Simulation summary

At the r²SCAN level, Zn4B6O12Te (I-43m) (remark: signs depend on the cell's orientation) shows a nonlinear optical coefficient d14 of 0.91 pm/V.